DFT results

formula	symmetry	system	theory	remark	result
tetragonal SmOBr (samarium oxide bromide)	P4/nmm	CB electrons	r2SCAN + spin-orbit coupling	-	peak thermoelectric power factor per relaxation time at 300 K 21 ×10¹⁰ W/(m K² s); peak thermoelectric power factor per relaxation time at 600 K 58 ×10¹⁰ W/(m K² s); peak thermoelectric power factor per relaxation time at 900 K 87 ×10¹⁰ W/(m K² s)
triclinic C₆H₆AgClN₄O₄	P1̄	hole transport	r2SCAN + spin-orbit coupling	-	peak thermoelectric power factor per relaxation time at 300 K 11 ×10¹⁰ W/(m K² s); peak thermoelectric power factor per relaxation time at 600 K 14 ×10¹⁰ W/(m K² s); peak thermoelectric power factor per relaxation time at 900 K 14 ×10¹⁰ W/(m K² s)
rhombohedral ZnSnSbAs	R3m	CB electrons	r2SCAN + spin-orbit coupling	The undoped crystal's own electrons and holes change the coefficient by 10 μV/K or more up to 10¹⁹ per cm³ at 300 K, up to 10¹⁹ at 600 K and up to 10²⁰ at 900 K, and the second set's often at heavier doping and lower temperature too. Those values hang on the overlap, and on giving electrons and holes the same relaxation time. r2SCAN can close a real gap. HSE06 gives these bands a gap of 0.24 eV	peak thermoelectric power factor per relaxation time at 300 K 6.8 ×10¹⁰ W/(m K² s); peak thermoelectric power factor per relaxation time at 600 K 19 ×10¹⁰ W/(m K² s); peak thermoelectric power factor per relaxation time at 900 K 38 ×10¹⁰ W/(m K² s)
orthorhombic Ag₂SnSiS₄	Pmn2₁	hole transport	r2SCAN + spin-orbit coupling	-	peak thermoelectric power factor per relaxation time at 300 K 23 ×10¹⁰ W/(m K² s); peak thermoelectric power factor per relaxation time at 600 K 44 ×10¹⁰ W/(m K² s); peak thermoelectric power factor per relaxation time at 900 K 56 ×10¹⁰ W/(m K² s)
half-Heusler NbIrGe	F4̄3m	CB electrons	HSE06 + spin-orbit coupling	-	peak thermoelectric power factor per relaxation time at 300 K 7.0 ×10¹⁰ W/(m K² s); peak thermoelectric power factor per relaxation time at 600 K 23 ×10¹⁰ W/(m K² s); peak thermoelectric power factor per relaxation time at 900 K 51 ×10¹⁰ W/(m K² s)
orthorhombic YAsSe	Pnma	hole transport	r2SCAN + spin-orbit coupling	The undoped crystal's own electrons and holes change the coefficient by 10 μV/K or more up to 10¹⁹ per cm³ at 300 K, up to 10²⁰ at 600 K and up to 10²⁰ at 900 K, and the second set's often at heavier doping and lower temperature too. Those values, of which some even have their sign reversed, hang on the gap, and on giving electrons and holes the same relaxation time. r2SCAN usually makes a gap too narrow	peak thermoelectric power factor per relaxation time at 300 K 11 ×10¹⁰ W/(m K² s); peak thermoelectric power factor per relaxation time at 600 K 31 ×10¹⁰ W/(m K² s); peak thermoelectric power factor per relaxation time at 900 K 49 ×10¹⁰ W/(m K² s)
γ-barium aluminum pentafluoride	P2₁	CB electrons	r2SCAN + spin-orbit coupling	-	peak thermoelectric power factor per relaxation time at 300 K 3.0 ×10¹⁰ W/(m K² s); peak thermoelectric power factor per relaxation time at 600 K 8.0 ×10¹⁰ W/(m K² s); peak thermoelectric power factor per relaxation time at 900 K 13 ×10¹⁰ W/(m K² s)
hexagonal BaCuAs	P6₃/mmc	CB electrons	r2SCAN + spin-orbit coupling	The undoped crystal's own electrons and holes change the coefficient by 10 μV/K or more up to 10²⁰ per cm³ at 300 K, up to 10²⁰ at 600 K and up to 10²¹ at 900 K, and the second set's often at heavier doping and lower temperature too. Those values, of which some even have their sign reversed, hang on the overlap, and on giving electrons and holes the same relaxation time. r2SCAN can close a real gap. HSE06 gives these bands a gap of 0.10 eV	peak thermoelectric power factor per relaxation time at 300 K 4.0 ×10¹⁰ W/(m K² s); peak thermoelectric power factor per relaxation time at 600 K 15 ×10¹⁰ W/(m K² s); peak thermoelectric power factor per relaxation time at 900 K 29 ×10¹⁰ W/(m K² s)
Ag2Si2O5	Pbcn	electrons	r2SCAN + spin-orbit coupling	-	peak thermoelectric power factor per relaxation time at 300 K 3.3 ×10¹⁰ W/(m K² s); peak thermoelectric power factor per relaxation time at 600 K 8.5 ×10¹⁰ W/(m K² s); peak thermoelectric power factor per relaxation time at 900 K 15 ×10¹⁰ W/(m K² s)
monoclinic In₂Ti₂O₇	C2/m	CB electrons	HSE06 + spin-orbit coupling	-	peak τ-scaled power factor σS²/τ at 300 K under the constraint abs(S) ≥ 100 μV K⁻¹ 15 ×10¹⁰ W/(m K² s)
Hg2OCl	C2/c	electrons	r2SCAN + spin-orbit coupling	-	peak thermoelectric power factor per relaxation time at 300 K 19 ×10¹⁰ W/(m K² s); peak thermoelectric power factor per relaxation time at 600 K 36 ×10¹⁰ W/(m K² s); peak thermoelectric power factor per relaxation time at 900 K 46 ×10¹⁰ W/(m K² s)
TmRh3C	Pm-3m	electrons	r2SCAN + spin-orbit coupling	The undoped crystal's own electrons and holes change the coefficient by 10 μV/K or more up to 10²¹ per cm³ at 300 K, up to 10²¹ at 600 K and up to 10²¹ at 900 K, and the second set's often at heavier doping and lower temperature too. Those values, of which some even have their sign reversed, hang on the overlap, and on giving electrons and holes the same relaxation time. r2SCAN can close a real gap. In the DFT code and without spin-orbit coupling, HSE06 gives these bands no gap	peak thermoelectric power factor per relaxation time at 300 K 1.6 ×10¹⁰ W/(m K² s); peak thermoelectric power factor per relaxation time at 600 K 5.6 ×10¹⁰ W/(m K² s); peak thermoelectric power factor per relaxation time at 900 K 8.0 ×10¹⁰ W/(m K² s)